Computed values

We ran GFN1-xTB (tight binding) on 4H-Ag [P63/mmc] and found that its volume of the unit cell (4 atoms) is 75.71 Å³.

When cubic SbBa₃ [Fm3̄m] is calculated with r2SCAN (remark: doubtful), the volume of the unit cell (16 atoms) is 655.3 Å³ and the volume per atom is 40.96 Å³.